At the r²SCAN+rVV10 level, Ta4TeS7 in P6_3mc, hexagonal shows a total magnetic moment of 0.00 μB per formula unit.

At the r2SCAN meta-GGA level, CaFeAl2 in Cmcm, orthorhombic shows a total magnetic moment of 2.13 μB per formula unit.

At the r2SCAN meta-GGA level, Al2V2Re2O15 in R-3 shows a total magnetic moment of 0.00 μB per formula unit.

At the r²SCAN+U+rVV10 level, Rb2KVCl6 in C2/m, monoclinic shows a total magnetic moment of 2.0 μB per formula unit.

At the r²SCAN+U level, Na2LiMnCl6 in P1, triclinic shows a total magnetic moment of 4.0 μB per formula unit.

According to r²SCAN+rVV10, NiP2Se7 in P212121 has a total magnetic moment of 0.00 μB per formula unit.

At the r²SCAN+U level, Na2CeVF8 in P2/m, monoclinic shows a total magnetic moment of 3.0 μB per formula unit.

At the r²SCAN+rVV10 level, CoSbTe in P2/m shows a total magnetic moment of 0.20 μB per formula unit.

According to r²SCAN+SOC, K2NiF4-type Rb2MnF4 (remark: not the ground state) has a total magnetic moment of 5.00 μB per formula unit.

According to r²SCAN+rVV10, Be3ZnPo2Te2 in C2, monoclinic has a total magnetic moment of 0.00 μB per formula unit.

According to r²SCAN+rVV10, Mg2TeS in I-42d, tetragonal has a total magnetic moment of 0.00 μB per formula unit.

According to r2SCAN meta-GGA, EuY2O4I in P4/mmm, tetragonal (remark: another spin order may be lower) has a total magnetic moment of 6.0 μB per formula unit.